Simulation summary

According to r2SCAN meta-GGA, HfTiS2 (Imm2) has a conventional cell volume of 128.6 Å³, a number of atoms in the cell of 8 and a volume per atom of 16.07 Å³. According to MACE-MPA-0+D3(BJ) (machine-learned potential), YTeBr (Pmmn) has a unit-cell volume of 207.2 Å³, a number of formula units Z of 2 and a volume per atom of 34.53 Å³. At the DFT (PBEsol) level, Cd2Hg5S7 (R3m) shows a unit cell volume (hexagonal axes) of 1063 Å³ and a number of formula units Z of 3. At the DFT-LDA level, NaAsCO (R-3) shows a unit-cell volume (hexagonal axes) of 1235 Å³ and a number of formula units Z of 18.